First-principles data

* Au2GeSe2Te (Imm2): GAM unit cell volume (Z = 2) 360.3 Å³